DFT results

With r2SCAN, we obtain for Ni8Rh6Pt (P-1) a net magnetic moment μ of 0.86 Bohr magnetons per atom.